Computed values

We ran DFT-r2SCAN on Ti5BSb3 (P63/mcm, #193) (remark: metallic, and in good metals electrons carry most of the heat) and found that its bulk/shear modulus ratio is 1.49, its longitudinal sound velocity is 5.94 km s⁻¹, its transverse speed of sound is 3.53 km s⁻¹, its mean acoustic wave velocity is 3.91 km s⁻¹, its ΘD is 455 K and its minimal lattice thermal conductivity (k_min) is 1.1 W/m·K.
When the lanthanum cobalt nickel arsenide La2CoNi3As4 (P-4m2, #115) is calculated with DFT-r2SCAN (remark: metallic, and in good metals electrons carry most of the heat), the bulk/shear modulus ratio is 1.82, the longitudinal sound velocity is 5.13 km s⁻¹, the transverse speed of sound is 2.89 km s⁻¹, the mean acoustic wave velocity is 3.21 km s⁻¹, the ΘD is 372 K and the minimal lattice thermal conductivity (k_min) is 0.92 W/m·K.
When SrLa2Zn6 intermetallic (P6/mmm, #191) is calculated with DFT-r2SCAN (remark: metallic, and in good metals electrons carry most of the heat), the bulk/shear modulus ratio is 3.14, the longitudinal sound velocity is 3.45 km s⁻¹, the transverse speed of sound is 1.63 km s⁻¹, the mean acoustic wave velocity is 1.84 km s⁻¹, the ΘD is 191 K and the minimal lattice thermal conductivity (k_min) is 0.46 W/m·K.
When BaCa2Zn2Ge2 (R-3m) is calculated with DFT-r2SCAN (remark: metallic, and in good metals electrons carry most of the heat), the bulk/shear modulus ratio is 1.60, the longitudinal sound velocity is 3.96 km s⁻¹, the transverse speed of sound is 2.31 km s⁻¹, the mean acoustic wave velocity is 2.56 km s⁻¹, the ΘD is 261 K and the minimal lattice thermal conductivity (k_min) is 0.56 W/m·K.
When the lanthanum nickel silicide La3NiSi3 (Imm2, #44) is calculated with DFT-r2SCAN (remark: metallic, and in good metals electrons carry most of the heat), the bulk/shear modulus ratio is 2.07, the longitudinal sound velocity is 4.53 km s⁻¹, the transverse speed of sound is 2.45 km s⁻¹, the mean acoustic wave velocity is 2.74 km s⁻¹, the ΘD is 284 K and the minimal lattice thermal conductivity (k_min) is 0.64 W/m·K.
When the calcium silver ruthenium fluoride CaAg2RuF8 (P2/m, #10) is calculated with DFT-r2SCAN, the bulk/shear modulus ratio is 2.15, the longitudinal sound velocity is 3.25 km s⁻¹, the transverse speed of sound is 1.74 km s⁻¹, the mean acoustic wave velocity is 1.95 km s⁻¹, the ΘD is 238 K and the minimal lattice thermal conductivity (k_min) is 0.63 W/m·K.
We ran DFT-r2SCAN on the yttrium rhodium phosphide Y3Rh4P4 (Immm, #71) (remark: metallic, and in good metals electrons carry most of the heat) and found that its bulk/shear modulus ratio is 2.04, its longitudinal sound velocity is 5.98 km s⁻¹, its transverse speed of sound is 3.26 km s⁻¹, its mean acoustic wave velocity is 3.63 km s⁻¹, its ΘD is 425 K and its minimal lattice thermal conductivity (k_min) is 1.1 W/m·K.
We ran r2SCAN+rVV10 on the mercury cadmium telluride HgCd2Te3 (Cmc21, #36) and found that its bulk/shear modulus ratio is 3.28, its longitudinal sound velocity is 3.05 km s⁻¹, its transverse speed of sound is 1.42 km s⁻¹, its mean acoustic wave velocity is 1.60 km s⁻¹, its ΘD is 146 K and its minimal lattice thermal conductivity (k_min) is 0.31 W/m·K.
When the barium zinc silicide Ba4Zn3Si (Pmm2, #25) is calculated with DFT-r2SCAN (remark: metallic, and in good metals electrons carry most of the heat), the bulk/shear modulus ratio is 2.39, the longitudinal sound velocity is 2.82 km s⁻¹, the transverse speed of sound is 1.46 km s⁻¹, the mean acoustic wave velocity is 1.64 km s⁻¹, the ΘD is 151 K and the minimal lattice thermal conductivity (k_min) is 0.31 W/m·K.
We ran DFT-r2SCAN on the lanthanum magnesium nickel phosphide LaMgNi2P2 (P-3m1, #164) (remark: metallic, and in good metals electrons carry most of the heat) and found that its bulk/shear modulus ratio is 2.07, its longitudinal sound velocity is 5.62 km s⁻¹, its transverse speed of sound is 3.04 km s⁻¹, its mean acoustic wave velocity is 3.40 km s⁻¹, its ΘD is 401 K and its minimal lattice thermal conductivity (k_min) is 1.0 W/m·K.
We ran DFT-r2SCAN on the zirconium cobalt phosphide Zr2CoP (Amm2, #38) (remark: metallic, and in good metals electrons carry most of the heat) and found that its bulk/shear modulus ratio is 1.74, its longitudinal sound velocity is 6.24 km s⁻¹, its transverse speed of sound is 3.56 km s⁻¹, its mean acoustic wave velocity is 3.96 km s⁻¹, its ΘD is 460 K and its minimal lattice thermal conductivity (k_min) is 1.1 W/m·K.
When C10H12O3N2 (P1, #1) is calculated with r2SCAN+rVV10, the bulk/shear modulus ratio is 1.56, the longitudinal sound velocity is 4.11 km s⁻¹, the transverse speed of sound is 2.42 km s⁻¹, the mean acoustic wave velocity is 2.68 km s⁻¹, the ΘD is 373 K and the minimal lattice thermal conductivity (k_min) is 1.1 W/m·K.
When K2Ce(PO4)2 (I41/amd, #141) is calculated with DFT-r2SCAN, the bulk/shear modulus ratio is 3.26, the longitudinal sound velocity is 5.67 km s⁻¹, the transverse speed of sound is 2.65 km s⁻¹, the mean acoustic wave velocity is 2.98 km s⁻¹, the ΘD is 352 K and the minimal lattice thermal conductivity (k_min) is 0.96 W/m·K.
When BaRu2Ga2B (P4/mmm) is calculated with DFT-r2SCAN (remark: metallic, and in good metals electrons carry most of the heat), the bulk/shear modulus ratio is 1.25, the longitudinal sound velocity is 5.01 km s⁻¹, the transverse speed of sound is 3.11 km s⁻¹, the mean acoustic wave velocity is 3.43 km s⁻¹, the ΘD is 389 K and the minimal lattice thermal conductivity (k_min) is 0.91 W/m·K.
When the titanium palladium gallium antimonide Ti2Pd2GaSb (I-42d, #122) is calculated with DFT-r2SCAN, the bulk/shear modulus ratio is 2.58, the longitudinal sound velocity is 5.21 km s⁻¹, the transverse speed of sound is 2.63 km s⁻¹, the mean acoustic wave velocity is 2.95 km s⁻¹, the ΘD is 332 K and the minimal lattice thermal conductivity (k_min) is 0.83 W/m·K.
When La4PtN2Te2 (C2/m, #12) is calculated with r2SCAN+rVV10, the bulk/shear modulus ratio is 2.07, the longitudinal sound velocity is 3.68 km s⁻¹, the transverse speed of sound is 2.00 km s⁻¹, the mean acoustic wave velocity is 2.23 km s⁻¹, the ΘD is 223 K and the minimal lattice thermal conductivity (k_min) is 0.48 W/m·K.
We ran r2SCAN+U on V3OF5 (C2/m, #12) and found that its bulk/shear modulus ratio is 2.99, its longitudinal sound velocity is 6.69 km s⁻¹, its transverse speed of sound is 3.22 km s⁻¹, its mean acoustic wave velocity is 3.62 km s⁻¹, its ΘD is 472 K and its minimal lattice thermal conductivity (k_min) is 1.4 W/m·K.
When the titanium arsenide Ti3As (I-4, #82) is calculated with DFT-r2SCAN (remark: metallic, and in good metals electrons carry most of the heat), the bulk/shear modulus ratio is 1.77, the longitudinal sound velocity is 6.66 km s⁻¹, the transverse speed of sound is 3.78 km s⁻¹, the mean acoustic wave velocity is 4.20 km s⁻¹, the ΘD is 493 K and the minimal lattice thermal conductivity (k_min) is 1.2 W/m·K.
When Nb2V2C3 (C2/m) is calculated with DFT-r2SCAN (remark: metallic, and in good metals electrons carry most of the heat), the bulk/shear modulus ratio is 1.62, the longitudinal sound velocity is 7.98 km s⁻¹, the transverse speed of sound is 4.64 km s⁻¹, the mean acoustic wave velocity is 5.15 km s⁻¹, the ΘD is 681 K and the minimal lattice thermal conductivity (k_min) is 1.9 W/m·K.
We ran DFT-r2SCAN on the barium lanthanum rhodium oxide Ba2LaRhO6 (Fm-3m, #225) and found that its bulk/shear modulus ratio is 2.76, its longitudinal sound velocity is 5.52 km s⁻¹, its transverse speed of sound is 2.73 km s⁻¹, its mean acoustic wave velocity is 3.06 km s⁻¹, its ΘD is 364 K and its minimal lattice thermal conductivity (k_min) is 0.98 W/m·K.
We ran DFT-r2SCAN on the lanthanum cobalt rhodium germanide La2CoRhGe4 (Amm2, #38) (remark: metallic, and in good metals electrons carry most of the heat) and found that its bulk/shear modulus ratio is 2.02, its longitudinal sound velocity is 4.59 km s⁻¹, its transverse speed of sound is 2.51 km s⁻¹, its mean acoustic wave velocity is 2.80 km s⁻¹, its ΘD is 307 K and its minimal lattice thermal conductivity (k_min) is 0.73 W/m·K.
When WFe6Al5 intermetallic (Cmmm, #65) is calculated with DFT-r2SCAN (remark: metallic, and in good metals electrons carry most of the heat), the bulk/shear modulus ratio is 1.22, the longitudinal sound velocity is 5.88 km s⁻¹, the transverse speed of sound is 3.68 km s⁻¹, the mean acoustic wave velocity is 4.06 km s⁻¹, the ΘD is 525 K and the minimal lattice thermal conductivity (k_min) is 1.4 W/m·K.
We ran r2SCAN+rVV10 on the strontium bismuth gallium sulfide Sr2BiGaS5 (Cmc21, #36) and found that its bulk/shear modulus ratio is 1.93, its longitudinal sound velocity is 4.31 km s⁻¹, its transverse speed of sound is 2.38 km s⁻¹, its mean acoustic wave velocity is 2.65 km s⁻¹, its ΘD is 273 K and its minimal lattice thermal conductivity (k_min) is 0.60 W/m·K.
When CaPtAgAl5 intermetallic (Imm2, #44) is calculated with DFT-r2SCAN (remark: metallic, and in good metals electrons carry most of the heat), the bulk/shear modulus ratio is 1.87, the longitudinal sound velocity is 5.37 km s⁻¹, the transverse speed of sound is 3.00 km s⁻¹, the mean acoustic wave velocity is 3.34 km s⁻¹, the ΘD is 375 K and the minimal lattice thermal conductivity (k_min) is 0.90 W/m·K.